Simulation summary

ordered Cd₀.₅Zn₀.₅Te (I4̄2d); r²SCAN with spin-orbit coupling; overall single-axis fraction of the VBM spin texture (r2SCAN) 50 %; r2SCAN spin splitting at the conduction band minimum 0.000 meV; r2SCAN k-linear spin-splitting coefficient at the CBM 0.01 eV Å; Rashba contribution to the spin texture at the conduction band edge (r2SCAN) 0.00 %; r2SCAN VBM valley splitting 0.000 meV